Calculated properties

When Ca15Eu(O2)16 (space group I4/mmm) is calculated with r2SCAN meta-GGA (remark: the magnetic order is undecided), the total spin moment is 7.00 μB per formula unit.